DFT results

DFT-r2SCAN gives Cs9Tl4O3 in I23, no. 197 a Bader volume averaged over Cs sites of 41.5 Å³, a Bader volume averaged over Tl sites of 45.5 Å³ and a Bader volume averaged over O sites of 21.0 Å³.
r2SCAN+rVV10 predicts that Sr2PdSb in P2_1/m, no. 11 has a Bader volume averaged over Sr sites of 21.9 Å³, a Bader volume averaged over Pd sites of 36.1 Å³ and a Bader volume averaged over Sb sites of 43.5 Å³.
DFT-r2SCAN gives WMnRhIr in Pmmm, no. 47 a Bader volume averaged over W sites of 13.7 Å³, a Bader volume averaged over Mn sites of 9.9 Å³, a Bader volume averaged over Rh sites of 15.0 Å³ and a Bader volume averaged over Ir sites of 17.5 Å³.
DFT-r2SCAN predicts that La2NiGa2 in C2/m, no. 12 has a Bader volume averaged over La sites of 24.8 Å³, a Bader volume averaged over Ni sites of 19.6 Å³ and a Bader volume averaged over Ga sites of 25.4 Å³.